Calculated properties

rev-vdW-DF2 run on ReMoTe4 in P-6m2 finished: unit cell volume (6 atoms) = 153.3 Å³
SevenNet-l3i5 (machine-learned potential) run on LaSbO4 in I41/a finished: unit cell volume = 350.4 Å³, number of atoms in the cell = 24
PET-OMat-S (machine-learned potential) run on BeZnGe2Bi4 in I-4, no. 82 finished: unit cell volume (Z = 2) = 497.8 Å³, volume per atom = 31.11 Å³
PET-OMat-S+D3(BJ) (machine-learned potential) run on Li2ZnSc2Se4S in Cm, no. 8 finished: unit cell volume (Z = 2) = 481.4 Å³
GGA-PBEsol run on PdRu3Ge4 in Pm, no. 6 finished: unit cell volume = 118.1 Å³, number of atoms in the cell = 8
r2SCAN+rVV10 run on GdSBr in R-3m finished: unit cell volume (hexagonal axes, 18 atoms) = 512.6 Å³
r²SCAN run on Mo2IrNiSi2 in F-43m finished: unit cell volume = 1478 Å³, number of formula units Z = 16, volume per atom = 15.39 Å³
PET-OMat-S+D3(BJ) (machine-learned potential) run on Y2ScAlN4 in I4/mmm finished: unit cell volume = 198.7 Å³, number of formula units Z = 2, volume per atom = 12.42 Å³
BLYP run on fluorite-type strontium difluoride finished: unit cell volume (Z = 4) = 207.4 Å³, volume per atom = 17.28 Å³
PW91 run on AuMn in Pm-3m, no. 221 (remark: not the ground state) finished: unit cell volume = 33.16 Å³, number of atoms in the cell = 2
r²SCAN run on Ca2SrZr2O7 in I4/mmm, no. 139 finished: unit cell volume (Z = 2) = 343.8 Å³
GGA-PBEsol run on BaCa2P2 in P-3m1 finished: unit cell volume (Z = 1) = 149.0 Å³
GGA-PBEsol run on FeVSi2 in P21, no. 4 finished: unit cell volume (Z = 2) = 94.54 Å³, volume per atom = 11.82 Å³
GGA-PBEsol run on CoGa3 in P42/mnm, no. 136 finished: unit cell volume (Z = 4) = 242.6 Å³, volume per atom = 15.16 Å³
PBEsol+D3 run on B2Al2P3Sb in Cm, no. 8 finished: unit cell volume = 274.5 Å³, number of atoms in the cell = 16
r²SCAN run on Ni8RhS8 in Fm-3m, no. 225 finished: unit cell volume = 998.9 Å³, number of formula units Z = 4
MACE-MPA-0 (machine-learned potential) run on Y8FeSb3Te4 in R-3m finished: unit cell volume (hexagonal axes, Z = 3) = 1414 Å³, volume per atom = 29.46 Å³
r2SCAN+rVV10 run on Tl3In(SO4)4F4 in P-1, no. 2 finished: unit cell volume = 380.5 Å³, number of formula units Z = 1
GGA-PBE run on NiFe2C2 in Pnnm, no. 58 finished: unit cell volume (Z = 4) = 176.0 Å³
MACE-MPA-0 (machine-learned potential) run on Pt4SiGe in P-6m2, no. 187 finished: unit cell volume = 91.78 Å³, number of atoms in the cell = 6
r2SCAN+rVV10 run on LiRhCl4 in P2/m, no. 10 finished: unit cell volume (Z = 1) = 119.9 Å³
PET-OMAD-S (machine-learned potential) run on TaW in Cmmm, no. 65 finished: unit cell volume (Z = 2) = 66.14 Å³
GGA-PBEsol run on FeMnPt4Ni4 in P4mm (remark: not the ground state) finished: unit cell volume (Z = 1) = 126.0 Å³, volume per atom = 12.60 Å³
rVV10 run on A15 Cr3Ir finished: unit cell volume = 103.5 Å³, number of formula units Z = 2